First-principles data

Compound	Space group	Theory	Result
triclinic LaAu3As2	P-1, no. 2	PET-OMAD-S (machine-learned potential)	conventional cell volume 251.3 Å³; number of formula units Z 2
trigonal Ca2ZnO3	P-3m1, no. 164	LDA	conventional cell volume 70.02 Å³; number of formula units Z 1
monoclinic Li2HgSnSSe3	Cm, no. 8	PBEsol	conventional cell volume 399.6 Å³; number of formula units Z 2; volume per atom 24.98 Å³
triclinic Lu3CuO6	P-1, no. 2	HSE06	conventional cell volume 122.8 Å³; number of formula units Z 1